Calculated properties

Q: What does DFT (PBE) give for SmIr in Pm-3m?
A: The unit-cell volume (2 atoms) is 42.96 Å³.

Q: What does DFT (r2SCAN) give for Sr2SeTe in R-3m?
A: The unit-cell volume (hexagonal axes, 12 atoms) is 410.7 Å³ and the volume per atom is 34.22 Å³.